{"formula": "Ag3In8Ga", "sg": "I4/mmm", "xc": "r2SCAN meta-GGA", "average interband ε_2 from 800 to 2500 nm": 50.7, "spectrally averaged (700–1350 nm) volume-normalised absorption of a small nanosphere in water [μm² per μm³]": 2.4, "spectrally averaged (400–700 nm) volume-normalised absorption of a small nanosphere in water [μm² per μm³]": 7.8}
{"formula": "Cu2FeF6", "sg": "P21/c", "xc": "r2SCAN+U", "largest atom-resolved magnetic moment [Bohr magnetons]": 3.53, "net magnetization [T]": 0.00, "FM stabilisation energy against the most favourable competing order [meV per magnetic atom]": -10}
{"formula": "HfPtGa", "sg": "P-62m", "xc": "r2SCAN meta-GGA", "computed fundamental gap including spin–orbit effects [eV]": 0.00}
{"formula": "YAg2In2", "sg": "I4/mmm", "xc": "DFT (PBEsol)", "volume per atom [Å^3/atom]": 22}